Computed values

DFT (PBE) predicts that NaCl-type potassium hydride has a unit-cell volume (Z = 4) of 181.7 Å³ and a volume per atom of 22.71 Å³. DFT (PBE) gives FeSi-type RuGe a unit-cell volume of 117.0 Å³ and a number of formula units Z of 4. HISS predicts that HfCu2 in No. 191 has a unit-cell volume (3 atoms) of 45.38 Å³. r2SCAN+rVV10 gives Ag2HgSnS4 in Pmn21 a unit-cell volume (16 atoms) of 388.8 Å³. DFT (r2SCAN) gives Sr2Zn3O5 in Immm a unit-cell volume (20 atoms) of 258.3 Å³. r2SCAN+D3(BJ) gives Hf2VW in Fm-3m a unit-cell volume of 291.3 Å³ and a number of formula units Z of 4. DFT (r2SCAN) gives Hf3Rh2Au3 in No. 189 a unit-cell volume (8 atoms) of 144.4 Å³. HSE03 gives LiY3 in No. 194 a unit-cell volume (Z = 2) of 245.3 Å³. r2SCAN-L predicts that SrCd2Sb2 in No. 164 has a unit-cell volume of 155.1 Å³ and a number of formula units Z of 1. DFT (PBEsol) gives VIrRhCo in No. 47 a unit-cell volume of 49.99 Å³ and a number of atoms in the cell of 4. PET-OMat-S (machine-learned potential) gives Zn4S3Se in No. 6 a unit-cell volume of 168.3 Å³, a number of formula units Z of 1 and a volume per atom of 21.04 Å³. PET-MAD-S 1.6 (machine-learned potential) gives Pb3GeS4 in No. 166 a unit-cell volume (hexagonal axes, Z = 3) of 600.6 Å³.